compound & symmetry & theory & remark & result \\
\hline
K$_{3}$Y$_{3}$RhO$_{8}$ & R-3m, rhombohedral & DFT-r2SCAN & - & magnetic moment per formula unit 0.00 μB \\
NiW$_{2}$O$_{7}$ & Pnma, orthorhombic & r2SCAN+U+rVV10 & the magnetic order is undecided & magnetic moment per formula unit 2.0 μB \\
Li$_{5}$AlSi$_{2}$O$_{8}$ & Pc, monoclinic & r2SCAN+rVV10 & - & total magnetic moment 0.00 μB/formula unit \\
SrCaCu & Cmcm & r2SCAN+rVV10 & - & total magnetic moment per formula unit 0.00 μB \\
MoZrTi$_{2}$O$_{8}$ & P422, tetragonal & DFT (LDA) & another spin order may be lower & total magnetic moment 1.92 μB per formula unit \\
B2Ni3Tb & P6/mmm & DFT-r2SCAN & 4f moments left out & total spin moment 0.00 μB/formula unit \\
MnIr2Be & Fm-3m & DFT-r2SCAN & - & total magnetization per formula unit 0.00 μ_B \\
Co$_{2}$Si$_{5}$ & P4/mmm, tetragonal & DFT-PBE & another spin order may be lower & net moment 0.78 μB/formula unit \\
Mn$_{3}$WO$_{6}$ & Pc, monoclinic & r2SCAN+U & - & magnetic moment 0.00 μB per formula unit \\
α-Sr$_{2}$Cu(BO$_{3}$)$_{2}$ & - & r2SCAN+U & the magnetic order is undecided & magnetic moment 1.00 μB per formula unit \\
neodymium gallium oxide & Pnma, orthorhombic & DFT-HSE06 & 4f moments left out & magnetic moment per formula unit 0.00 μB \\
Hf$_{2}$Zr$_{2}$WC$_{5}$ & P6$_{3}$/mmc, hexagonal & DFT-r2SCAN & - & magnetic moment 0.00 μB per formula unit \\
Zn$_{5}$TeSe$_{4}$ & I-4m2, tetragonal & r2SCAN+rVV10 & - & total magnetization 0.00 μB per formula unit \\
MnCo$_{5}$Al$_{4}$ & R-3m, rhombohedral & DFT-r2SCAN & the magnetic order is undecided & magnetic moment 0.00 μB/formula unit \\
Ni$_{8}$Mg & I4/mmm, tetragonal & PBEsol+SOC & - & net moment 3.63 μB/formula unit \\
In$_{3}$SnO$_{6}$ & R-3, rhombohedral & DFT-r2SCAN & - & magnetic moment 0.00 μB per formula unit \\